According to GGA-PBE, Zn₄P₂S (space group P4/mmm) has a unit cell volume (Z = 1) of 126.2 Å³ and a volume per atom of 18.03 Å³.
At the PET-OMat-S+D3(BJ) (machine-learned potential) level, TiPtSi (space group F4̄3m) shows a conventional cell volume of 198.2 Å³ and a number of atoms in the cell of 12.
According to r²SCAN, Hf₂ReIr (space group Amm2) has a conventional cell volume of 143.5 Å³, a number of atoms in the cell of 8 and a volume per atom of 17.94 Å³.
According to rMS-RPBEl, GaAl3PN2As (space group Pm) has a volume of the unit cell (8 atoms) of 125.6 Å³.
According to r²SCAN, CuNb₃O₈ (space group Ibam) has a unit-cell volume (Z = 4) of 541.0 Å³.
According to SevenNet-l3i5 (machine-learned potential), Sn₂TiZrO₆ (space group P4/mmm) has a volume of the conventional unit cell of 135.4 Å³ and a number of atoms in the cell of 10.
At the GGA-PBEsol level, K₃C₄S (space group R3̄m) shows a unit cell volume (hexagonal axes, Z = 12) of 2302 Å³.
At the r2SCAN+rVV10 level, TiTaS₄ (space group P2/m) shows a conventional cell volume (6 atoms) of 116.3 Å³.
At the GGA-PBE level, CoNi₄Si₁₀ (space group R3̄m) shows a unit cell volume (hexagonal axes, Z = 3) of 600.7 Å³.
According to PBE+D3, CeRhIn₅ (space group P4/mmm) has a cell volume V (Z = 1) of 161.3 Å³.
At the GGA-PBE level, cubic SrZrO₃ (space group Pm3̄m) shows a cell volume (Z = 1) of 72.51 Å³ and a volume per atom of 14.50 Å³.
According to MACE-MPA-0 (machine-learned potential), Ca₂Zn₃O₅ (space group Immm) has a unit-cell volume of 245.6 Å³ and a number of atoms in the cell of 20.
According to r2SCAN+SOC, HfCuSn (space group P4/nmm) has a cell volume V (6 atoms) of 111.4 Å³.
According to LDA, PbCdSeTe (space group R3m) has a volume of the conventional unit cell (hexagonal axes, 12 atoms) of 321.2 Å³.
At the LAK level, EuAuSb (space group P6₃/mmc) shows a cell volume V (6 atoms) of 171.0 Å³.
At the MEAM (force field) level, Mn₂Fe₄Ni (space group R3̄m) shows a cell volume (hexagonal axes, Z = 3) of 248.6 Å³.